Simulation summary

According to r2SCAN+rVV10, strontium indium oxide (Sr3InO) [C2/c] has a bulk modulus B of 29 GPa.

At the DFT (r2SCAN) level, barium scandium aluminum oxide (Ba24Sc23AlO60) [Pm] shows a ΔH_f of -3.41 eV atom⁻¹.

According to DFT (r2SCAN), ZrCo2 on ZnO(000-1) has a specific interfacial energy of -2.95 J m-2.

At the DFT (r2SCAN) level, lanthanum iridium tin germanide (La2Ir4Sn3Ge) [P-4m2] (remark: metallic, and in good metals electrons carry most of the heat) shows a bulk-to-shear modulus ratio of 3.63, a longitudinal sound velocity of 4.09 km/s, a S-wave velocity V_S of 1.83 km/s, an average sound velocity of 2.07 km/s, a Debye temperature of 222 K and a minimum lattice thermal conductivity of 0.56 W m-1 K-1.